SrAuP (space group P213, no. 198); DFT-PBEsol; computed direct gap Eg,dir: 0.843 eV
Ba6SSe3Te2 (space group C2/m, no. 12); CAM-B3LYP; computed direct gap Eg,dir: 5.603 eV